Simulation summary

| Formula | Space group | Method | E_f [eV atom⁻¹] |
|---|---|---|---|
| normal spinel MgIn2O4 | - | r²SCAN+rVV10 | -2.18 |
| Sb3AsS6 | Cmc2_1, #36 | r²SCAN+rVV10 | -0.18 |
| WIrPt | Imm2 | r²SCAN | -0.29 |
| chalcopyrite CuAlTe2 | - | r²SCAN | -0.42 |